Computed values

According to r2SCAN, Sc₃NSe [Cmcm] has an average volume per atom of 16.3 Å³/atom.
At the r2SCAN level, Ti₃Co₄Ge₄ [Immm] shows a main component V_zz of the EFG tensor at Co of -2.66 ×10²¹ V/m², an asymmetry parameter of the electric field gradient at Co of 0.17, a Co quadrupolar coupling constant C_Q (absolute value) of 27.0 MHz and a Co NQR frequency ν_NQR (highest line) of 5.76 MHz.
At the r2SCAN level, CaAg4Si2 [Cmmm] shows an avg. Bader vol. (Ca) of 13.8 Å³, an avg. Bader vol. (Ag) of 19.4 Å³ and an avg. Bader vol. (Si) of 19.3 Å³.
At the r2SCAN level, a (101̄4) slab of LaPaC₂ [R3̄m] (remark: on (10−14), next to C, La and Pa) shows a r2SCAN activation energy for N₂ dissociation from the gas phase of 0.32 eV and an E_ads(dissociated N₂, adjacent fragments, r2SCAN) of -2.39 eV.